HSE06 predicts that ScZnPO (R-3m) has a volume of the conventional unit cell (hexagonal axes, Z = 6) of 354.0 Å³. r2SCAN+rVV10 gives Y2Zn2Se5 (No. 12) a volume of the conventional unit cell of 943.6 Å³ and a number of atoms in the cell of 36. r2SCAN+rVV10 gives ZrBeSi (No. 194) a volume of the conventional unit cell of 86.88 Å³, a number of formula units Z of 2 and a volume per atom of 14.48 Å³. r2SCAN+rVV10 predicts that Sc2SbS5 (No. 12) has a volume of the conventional unit cell (32 atoms) of 726.1 Å³ and a volume per atom of 22.69 Å³. r2SCAN predicts that Sc2Pd2Sn (No. 166) has a volume of the conventional unit cell (hexagonal axes) of 274.7 Å³ and a number of atoms in the cell of 15. r2SCAN+D4 predicts that BiO(HCO2) (P21/m) has a volume of the conventional unit cell (12 atoms) of 142.2 Å³. r2SCAN gives Sn5S2SeTe2 (C2/m) a volume of the conventional unit cell of 561.1 Å³, a number of formula units Z of 2 and a volume per atom of 28.05 Å³. r2SCAN gives Sr6Mo5O20(AsO4) (No. 2) a volume of the conventional unit cell (72 atoms) of 1047 Å³ and a volume per atom of 14.54 Å³.